Computed values

Q: What does r²SCAN+U give for orthorhombic Sr2Fe2F10·H2O (space group Cmce)?
A: The magnetic moment is 0.00 μB/formula unit.